{"compound": "ordered Si0.5Ge0.125Sn0.375", "space_group": "P3m1, no. 156", "system": "Ge_Si^0 center (site 3 of 4), 32-atom cell, from the pure elements", "method": "BEEF-vdW", "remark": "doubtful: it includes the strain energy of another functional's geometry", "formation energy [eV]": -0.10}
{"compound": "CdO (cadmium monoxide)", "space_group": "I4/mcm, no. 140", "system": "v_Cd^0 center, Cd-rich", "method": "r2SCAN meta-GGA", "formation energy [eV]": 4.37}
{"compound": "Ca2Ir3ZnGa4", "space_group": "P-4m2, no. 115", "system": "Ga_Ir^0 center (4-fold site), 30-atom cell, from the pure elements", "method": "DFT-LDA", "remark": "doubtful: it includes the strain energy of another functional's geometry", "formation energy [eV]": 0.04}
{"compound": "ZrTi3CrC5", "space_group": "R3m", "system": "neutral Zr-on-Cr antisite, 40-atom cell, from the pure elements", "method": "PET-OMat-S (machine-learned potential)", "formation energy [eV]": -1.21}
{"compound": "Re2SeTe3", "space_group": "P-1", "system": "neutral O interstitial, 36-atom cell, from the pure elements", "method": "rVV10", "formation energy [eV]": -0.68}
{"compound": "GaB4P5", "space_group": "R3m, no. 160", "system": "v_B^0 center (site 3 of 4), 40-atom cell, from the pure elements", "method": "DFT (PBEsol)", "formation energy [eV]": 3.11}
{"compound": "VBO4", "space_group": "I41/amd, no. 141", "system": "Va_V^0 center, V-rich", "method": "r2SCAN meta-GGA", "formation energy [eV]": 13.76}
{"compound": "BaNb2O6 (barium metaniobate)", "space_group": "Pbam, no. 55", "system": "v_Nb^0 center, Nb-rich", "method": "r2SCAN meta-GGA", "formation energy [eV]": 13.71}
{"compound": "ordered Mg0.25Cd0.75Se0.25Te0.75", "space_group": "Amm2, no. 38", "system": "v_Te^0 center (next to 3 Cd and 1 Mg), 32-atom cell, from the pure elements", "method": "PET-OMAD-S (machine-learned potential)", "formation energy [eV]": 2.56}
{"compound": "Hf5Si4", "space_group": "P-31m", "system": "neutral Si vacancy (8-fold site), 54-atom cell, Si-rich", "method": "HSE06 hybrid DFT", "remark": "doubtful: it includes the strain energy of another functional's geometry", "formation energy [eV]": 0.77}
{"compound": "La6SiGe2Se3", "space_group": "C2/m, no. 12", "system": "Si_Ge^0 center, 36-atom cell, from the pure elements", "method": "r2SCAN meta-GGA", "formation energy [eV]": 0.52}
{"compound": "Ni5Ge3", "space_group": "C2/c, no. 15", "system": "v_Ni^0 center, site 8f at 0.17 0.41 0.59, Ni-rich", "method": "r2SCAN meta-GGA", "formation energy [eV]": 0.35}